UTcC2 (Pnma) by r2SCAN → share of the positive part of the expansion at 300 K that modes with a negative Grüneisen parameter cancel, by r2SCAN 0.00 %, mean linear thermal expansion at 300 K in the full quasi-harmonic approximation by r2SCAN 6.1 10⁻⁶/K, product of Young's modulus and the square of r2SCAN's mean linear expansion at 300 K 12.2 J/(m³ K²)